GaRhZrMg (space group F4̄3m, no. 216) by DFT (r2SCAN) -> R(450 nm) 42 %, R(550 nm) 46 %, R(633 nm) 48 %, R(650 nm) 49 %
CaRh2Al10 (space group Cmcm) by DFT (r2SCAN) -> R(450 nm) 63 %, R(550 nm) 63 %, R(633 nm) 63 %, R(650 nm) 62 %
GaSc₂C (space group P6₃/mmc, no. 194) by DFT (r2SCAN) -> R(450 nm) 41 %, R(550 nm) 50 %, R(633 nm) 55 %, R(650 nm) 56 %
Al₈LaCa₃ (space group R3m, no. 160) by DFT (r2SCAN) -> R(450 nm) 59 %, R(550 nm) 59 %, R(633 nm) 60 %, R(650 nm) 60 %
Zr₂AuS₄ (space group Fd3̄m, no. 227) by DFT (r2SCAN) -> R(450 nm) 39 %, R(550 nm) 38 %, R(633 nm) 36 %, R(650 nm) 35 %
Co₂Sc₆Si (space group Immm, no. 71) by DFT (r2SCAN) -> R(450 nm) 55 %, R(550 nm) 54 %, R(633 nm) 54 %, R(650 nm) 55 %
InCu₃La₃ (space group Cmcm, no. 63) by DFT (r2SCAN) -> R(450 nm) 51 %, R(550 nm) 62 %, R(633 nm) 63 %, R(650 nm) 64 %
ScZrPt2 (space group Amm2) by DFT (r2SCAN) -> R(450 nm) 52 %, R(550 nm) 48 %, R(633 nm) 48 %, R(650 nm) 48 %
InPd₅Sc₂ (space group Pbam, no. 55) by DFT (r2SCAN) -> R(450 nm) 57 %, R(550 nm) 55 %, R(633 nm) 56 %, R(650 nm) 55 %
LiMgGa4 (space group P-6m2) by DFT (r2SCAN) -> R(450 nm) 65 %, R(550 nm) 66 %, R(633 nm) 51 %, R(650 nm) 50 %
Zn₆PtPd (space group Fmmm, no. 69) by DFT (r2SCAN) -> R(450 nm) 61 %, R(550 nm) 71 %, R(633 nm) 75 %, R(650 nm) 76 %
NiLa₄B₁₄ (space group P4/mnc, no. 128) by DFT (r2SCAN) -> R(450 nm) 34 %, R(550 nm) 38 %, R(633 nm) 42 %, R(650 nm) 43 %
ZnAu₂Pd₉ (space group P4/mmm, no. 123) by DFT (r2SCAN) -> R(450 nm) 60 %, R(550 nm) 64 %, R(633 nm) 67 %, R(650 nm) 68 %
Zn₂Au₅Sr (space group Immm, no. 71) by DFT (r2SCAN) -> R(450 nm) 64 %, R(550 nm) 76 %, R(633 nm) 76 %, R(650 nm) 76 %
VBaP (space group P4/nmm, no. 129) by r²SCAN+rVV10 -> R(450 nm) 31 %, R(550 nm) 35 %, R(633 nm) 39 %, R(650 nm) 39 %
CuAgAu (space group C2/m) by DFT (r2SCAN) -> R(450 nm) 54 %, R(550 nm) 67 %, R(633 nm) 82 %, R(650 nm) 85 %
Cu₂La₃S₆ (space group I4/mmm, no. 139) by DFT (r2SCAN) -> R(450 nm) 29 %, R(550 nm) 25 %, R(633 nm) 23 %, R(650 nm) 22 %
Mn2FeZn (space group P4mm) by DFT (r2SCAN) -> R(450 nm) 53 %, R(550 nm) 52 %, R(633 nm) 62 %, R(650 nm) 63 %
Ga₄Cu₂RhSr (space group R3̄m, no. 166) by DFT (r2SCAN) -> R(450 nm) 41 %, R(550 nm) 54 %, R(633 nm) 62 %, R(650 nm) 62 %
NbPd12Al3 (space group P4/mmm) by DFT (r2SCAN) -> R(450 nm) 58 %, R(550 nm) 64 %, R(633 nm) 64 %, R(650 nm) 64 %
InAg₃ (space group Pmm2, no. 25) by DFT (r2SCAN) -> R(450 nm) 70 %, R(550 nm) 78 %, R(633 nm) 80 %, R(650 nm) 81 %
RhCa₄Sr (space group Immm, no. 71) by DFT (r2SCAN) -> R(450 nm) 46 %, R(550 nm) 53 %, R(633 nm) 62 %, R(650 nm) 64 %
SnNi₂Sr (space group Pmma, no. 51) by DFT (r2SCAN) -> R(450 nm) 50 %, R(550 nm) 51 %, R(633 nm) 56 %, R(650 nm) 56 %
Ca3Al2Sn2 (space group Immm) by DFT (r2SCAN) -> R(450 nm) 47 %, R(550 nm) 48 %, R(633 nm) 47 %, R(650 nm) 46 %
InRuCoHf (space group F4̄3m, no. 216) by DFT (r2SCAN) -> R(450 nm) 40 %, R(550 nm) 51 %, R(633 nm) 49 %, R(650 nm) 47 %
CoSn-type SnFe by DFT (r2SCAN) -> R(450 nm) 48 %, R(550 nm) 53 %, R(633 nm) 56 %, R(650 nm) 57 %
LaIrGeO (space group P4/nmm) by DFT (r2SCAN) -> R(450 nm) 38 %, R(550 nm) 43 %, R(633 nm) 47 %, R(650 nm) 46 %
Ga₂Zn₂Ba (space group I4/mmm, no. 139) by DFT (r2SCAN) -> R(450 nm) 54 %, R(550 nm) 54 %, R(633 nm) 47 %, R(650 nm) 44 %
GaBa₆Br₅ (space group C2/m, no. 12) by r²SCAN+rVV10 -> R(450 nm) 15 %, R(550 nm) 28 %, R(633 nm) 33 %, R(650 nm) 33 %
SnNi₂Er₆ (space group Immm, no. 71) by DFT (r2SCAN) -> R(450 nm) 49 %, R(550 nm) 52 %, R(633 nm) 55 %, R(650 nm) 55 %
AgNi₄Sc₅ (space group P4/mmm, no. 123) by DFT (r2SCAN) -> R(450 nm) 35 %, R(550 nm) 32 %, R(633 nm) 39 %, R(650 nm) 41 %
Ag₅La₄Sb₇ (space group I4̄2m, no. 121) by r²SCAN+rVV10 -> R(450 nm) 48 %, R(550 nm) 43 %, R(633 nm) 45 %, R(650 nm) 45 %